First-principles data

Crystal & Space group & Functional & Remark & Result \\
\hline
TaFe2Pd9 & P4/mmm & r²SCAN & - & magnetic moment 0.00 μB/atom \\
Pr$_{3}$InO & Pm-3m & r²SCAN & - & Im ε$_{inter}$ at ħω = 0.5 eV 15; Im ε$_{inter}$ at ħω = 0.75 eV 22; Im ε$_{inter}$ at ħω = 1 eV 22; Im ε$_{inter}$ at ħω = 1.25 eV 22; Im ε$_{inter}$ at ħω = 1.5 eV 18; Im ε$_{inter}$ at ħω = 2 eV 26 \\
Cs$_{2}$PbNiBr$_{6}$ & Fm-3m & HSE06 & - & calculated smallest valence-to-conduction band separation at the same k-point 2.83 eV; bandgap calculated with spin–orbit coupling (SOC) 2.55 eV \\
TaNi$_{7}$P$_{2}$ & I4/mmm & r²SCAN & metallic, and in good metals electrons carry most of the heat & ratio of bulk to shear moduli (K/G) 3.18; P-wave velocity V$_{P}$ 5.77 km s⁻¹; speed of sound (transverse waves) 2.72 km s⁻¹; mean sound speed 3.06 km s⁻¹; Debye temp. 399 K; κ$_{min}$ 1.2 W/m-K \\